Calculated properties

When SbTe (Fm-3m) is calculated with r2SCAN+rVV10, the spectral width of the hyperbolic region is 0.00 eV, the CIE 1976 a,b chroma is 3, the CIELAB lightness is 96, the colour coordinate a* is 1, the CIE b* is 2 and the minimum plasma energy over polarizations is 10.42 eV.
We ran DFT-r2SCAN on CuNbTe2 (P21/m) and found that its spectral width of the hyperbolic region is 0.00 eV, its CIE 1976 a,b chroma is 3, its CIELAB lightness is 70.2, its colour coordinate a* is -3, its CIE b* is -1 and its minimum plasma energy over polarizations is 1.44 eV.
We ran DFT-r2SCAN on La10Si8O3 (P6/mmm) and found that its spectral width of the hyperbolic region is 0.00 eV, its CIE 1976 a,b chroma is 4, its CIELAB lightness is 72.4, its colour coordinate a* is 4, its CIE b* is 2 and its minimum plasma energy over polarizations is 1.74 eV.
When Ta2As (Pnnm) is calculated with r2SCAN+rVV10, the spectral width of the hyperbolic region is 0.00 eV, the CIE 1976 a,b chroma is 4, the CIELAB lightness is 77, the colour coordinate a* is 0.00, the CIE b* is 4 and the minimum plasma energy over polarizations is 2.32 eV.
When Ti4SiN2 (Cmcm) is calculated with DFT-r2SCAN, the spectral width of the hyperbolic region is 0.00 eV, the CIE 1976 a,b chroma is 8, the CIELAB lightness is 77, the colour coordinate a* is 1, the CIE b* is 8 and the minimum plasma energy over polarizations is 2.07 eV.
When ScHfN2 (P63/mmc) is calculated with DFT-r2SCAN, the spectral width of the hyperbolic region is 0.00 eV, the CIE 1976 a,b chroma is 31, the CIELAB lightness is 63, the colour coordinate a* is 11, the CIE b* is 29 and the minimum plasma energy over polarizations is 3.92 eV.
We ran DFT-r2SCAN on Na3IrB (P4/nmm) and found that its spectral width of the hyperbolic region is 0.00 eV, its CIE 1976 a,b chroma is 18, its CIELAB lightness is 78, its colour coordinate a* is 4, its CIE b* is 17 and its minimum plasma energy over polarizations is 1.85 eV.
When Mn4Al11 (P-1) is calculated with DFT-r2SCAN, the spectral width of the hyperbolic region is 0.00 eV, the CIE 1976 a,b chroma is 1, the CIELAB lightness is 77, the colour coordinate a* is 1, the CIE b* is 0.0 and the minimum plasma energy over polarizations is 1.90 eV.